- Ca2CdAs2 (#36): DFT (r2SCAN) unit cell volume 509.6 Å³, number of atoms in the cell 20
- Li4In2GaAs (#166): SevenNet-0 (machine-learned potential) cell volume (hexagonal axes, 24 atoms) 431.3 Å³
- Nb6CN5 (#155): r2SCAN+rVV10 unit-cell volume (hexagonal axes) 392.0 Å³, number of formula units Z 3
- Hf2TaSe3Te3 (#156): optB88-vdW volume of the unit cell (9 atoms) 247.6 Å³
- Na2In2SeS3 (Cm): DFT (LDA) unit cell volume (16 atoms) 329.7 Å³
- cubic SrZrO3: DFT-PBE conventional cell volume (Z = 1) 72.30 Å³
- In3GaNSb3 (#160): PET-MAD-S 1.6 (machine-learned potential) unit cell volume (hexagonal axes) 676.1 Å³, number of formula units Z 3
- BaInGaTe4 (#111): DFT-PBEsol unit cell volume 490.0 Å³, number of formula units Z 2
- La3Co2NiSn3 (#189): MACE-MPA-0 (machine-learned potential) volume of the unit cell 195.9 Å³, number of atoms in the cell 9, volume per atom 21.76 Å³
- Y2InGa2N5 (I4mm): PET-OMAD-S (machine-learned potential) unit cell volume (Z = 2) 245.8 Å³, volume per atom 12.29 Å³
- CaBe2As2 (#164): DFT-PBEsol conventional cell volume (5 atoms) 86.14 Å³, volume per atom 17.23 Å³
- rutile NbO2 (#136): DFT-PBEsol conventional cell volume (6 atoms) 69.82 Å³
- Sn3Ge3Se5Te (#99): DFT (r2SCAN) unit-cell volume (12 atoms) 314.2 Å³
- V2FeCo3 (C2): SOGGA11 unit-cell volume (Z = 2) 145.1 Å³, volume per atom 12.09 Å³
- CsAgO (Cmcm): MACE-MPA-0+D3(BJ) (machine-learned potential) conventional cell volume 353.9 Å³, number of formula units Z 4
- Ga2AlSb3 (#156): DFT (r2SCAN) unit cell volume 348.4 Å³, number of atoms in the cell 12
- Be4WN4 (#194): DFT (r2SCAN) unit cell volume (Z = 2) 142.9 Å³
- Lu2InF7 (Cmmm): DFT-PBEsol unit cell volume 324.1 Å³, number of atoms in the cell 20, volume per atom 16.20 Å³
- K7MnAs4 (Pmn21): DFT-PBE volume of the unit cell 794.9 Å³, number of atoms in the cell 24
- CuAlSeS (#6): PET-OMAD-S (machine-learned potential) conventional cell volume (8 atoms) 187.3 Å³, volume per atom 23.41 Å³
- Y6PtSe5 (#12): DFT (r2SCAN) cell volume 588.5 Å³, number of atoms in the cell 24
- SrIn4 (#139): PET-MAD-S 1.6 (machine-learned potential) unit cell volume 290.1 Å³, number of atoms in the cell 10, volume per atom 29.01 Å³
- NdSb4Te4 (P-3m1): r2SCAN+rVV10 unit cell volume 296.3 Å³, number of formula units Z 1
- K2ZrWO6 (#123): PET-MAD-S 1.6 (machine-learned potential) volume of the unit cell 133.4 Å³, number of atoms in the cell 10
- BaCu4N2 (#2): DFT (r2SCAN) conventional cell volume (Z = 3) 315.4 Å³, volume per atom 15.02 Å³
- SrCaSc2O5 (#12): DFT (r2SCAN) conventional cell volume (Z = 16) 1843 Å³
- Mn3GeN (#140): DFT (r2SCAN) unit cell volume (20 atoms) 250.8 Å³
- MgTl2C2 (P-3m1): revPBE unit cell volume 92.02 Å³, number of formula units Z 1
- Li4AgI5 (#82): r2SCAN+rVV10 unit cell volume 649.2 Å³, number of atoms in the cell 20
- CdGa4P4Se (R3m): DFT-PBEsol unit-cell volume (hexagonal axes, 30 atoms) 642.8 Å³, volume per atom 21.43 Å³
- LaPdIrGe2 (#119): DFT (r2SCAN) volume of the conventional unit cell (10 atoms) 191.6 Å³
- Hf2InC MAX phase (P63/mmc): DFT-PBEsol unit cell volume 137.8 Å³, number of atoms in the cell 8